Calculated properties

We ran RPA@r2SCAN on intermetallic HfAuAl (#187) and found that its energy relative to the F-43m structure is -11.24 meV/atom.